DFT results

compound & space group & theory & density of states at the Fermi level [per eV per atom] \\
\hline
Ca$_2$MnPt$_4$Ga$_3$ intermetallic & P-4m2, no. 115 & r2SCAN meta-GGA & 0.34 \\
Zr3Ti2Ga3 & P63/mcm & r2SCAN meta-GGA & 0.62 \\
LaCu$_2$As$_2$O$_4$Te$_2$ & C2/m, no. 12 & r2SCAN meta-GGA & 0.18 \\
Ba$_2$In$_6$Ga$_3$ intermetallic & P-62m, no. 189 & r2SCAN meta-GGA & 0.41 \\
Ca$_{10}$Sb$_4$O$_3$ & I4/mmm, no. 139 & r2SCAN meta-GGA & 0.36 \\
PtInAl & Pnma & r2SCAN meta-GGA & 0.34 \\
Ta$_3$S$_4$ (tantalum sulfide) & C2/m, no. 12 & r2SCAN meta-GGA & 0.41 \\
TaPt$_{12}$Sn$_3$ intermetallic & P4/mmm, no. 123 & r2SCAN meta-GGA & 0.20 \\
LiRuO4 & Cmcm & r2SCAN meta-GGA & 0.64 \\
ScCoRuSi$_2$ (scandium cobalt ruthenium silicide) & I-4m2, no. 119 & r2SCAN meta-GGA & 0.37 \\
Sc$_6$C$_2$PSe$_3$ & C2/m, no. 12 & r2SCAN meta-GGA & 0.20 \\
HfFe4Si2 & Pnnm & r2SCAN meta-GGA & 0.42 \\
Hf5Fe6Al & Immm & r2SCAN meta-GGA & 0.23 \\
HfRh$_2$Au intermetallic & P4/mmm, no. 123 & r2SCAN meta-GGA & 0.67 \\
AuSbAs2 & R3m & r2SCAN meta-GGA & 0.40 \\
Nb$_5$VMo$_6$ intermetallic & Immm, no. 71 & r2SCAN meta-GGA & 0.57 \\
InHF & C2/m, no. 12 & r²SCAN+rVV10 & 0.064 \\
K$_4$Au$_8$Ga intermetallic & C2/m, no. 12 & r2SCAN meta-GGA & 0.23 \\
BaPd$_5$Au$_7$ intermetallic & Imm2, no. 44 & r2SCAN meta-GGA & 0.41 \\
ScMg$_3$ intermetallic & Pm-3m, no. 221 & r2SCAN meta-GGA & 0.97 \\
LaMgAg$_2$Au$_4$ intermetallic & R-3m, no. 166 & r2SCAN meta-GGA & 0.40 \\
TaVCo2 & P4/mmm & r2SCAN meta-GGA & 0.47 \\
Fe2Ni2Ga & R-3m & r2SCAN meta-GGA & 0.83 \\
PdPt9Al2 & P4/mmm & r2SCAN meta-GGA & 0.85 \\